{"formula": "orthorhombic MnPtSi", "sg": "Pnma, no. 62", "xc": "DFT-r2SCAN", "cell volume V (12 atoms) [Å³]": 174.0, "volume per atom [Å³]": 14.50}
{"formula": "YPd2Sn", "sg": "Fm-3m", "xc": "DFT-PBEsol", "cell volume V [Å³]": 299.9, "number of atoms in the cell": 16}
{"formula": "tetragonal AgSe4SrTe2", "sg": "I-42m, no. 121", "xc": "r²SCAN+rVV10", "cell volume V (Z = 2) [Å³]": 428.0}
{"formula": "monoclinic AsAuO5Zr", "sg": "C2/c, no. 15", "xc": "r²SCAN0+SOC", "cell volume V (32 atoms) [Å³]": 466.0}